We ran r2SCAN meta-GGA on Ir-193 Mossbauer data on Ba2Ir4Sn3Sb [P-4m2] and found that its mean isomer shift δ with respect to metallic iridium is -0.29 mm/s.

When Ir-193 Mossbauer data on IrP3O9 [Cc] is calculated with r2SCAN meta-GGA, the mean isomer shift δ with respect to metallic iridium is -2.80 mm/s.

When Ir-193 Mossbauer data on V6RuIr5 [Cmmm] is calculated with r2SCAN meta-GGA, the mean isomer shift δ with respect to metallic iridium is 1.37 mm/s.

We ran r2SCAN meta-GGA on Ir-193 Mossbauer data on FeRh6Ir5 [Immm] and found that its mean isomer shift δ with respect to metallic iridium is 0.53 mm/s.

When Ir-193 Mossbauer data on ScHf3Ir12 [P4/mmm] is calculated with r2SCAN meta-GGA, the mean isomer shift δ with respect to metallic iridium is 0.57 mm/s.

We ran r2SCAN meta-GGA on the 193Ir Mössbauer spectrum of VIr6Al5 [Immm] and found that its mean isomer shift δ with respect to metallic iridium is -0.35 mm/s.